At the HSE06 level, BiMg2InO6 (space group R3) shows a unit cell volume (hexagonal axes) of 353.4 Å³ and a number of formula units Z of 3.
According to PBE+D3(BJ), Se2S (space group C2) has a cell volume V (6 atoms) of 143.3 Å³.
At the SevenNet-l3i5 (machine-learned potential) level, Ga2NP (space group R3m) shows a unit cell volume (hexagonal axes) of 195.3 Å³ and a number of atoms in the cell of 12.
At the N12 level, MgRuAl (space group Pmmm) shows a unit cell volume of 53.29 Å³ and a number of atoms in the cell of 3.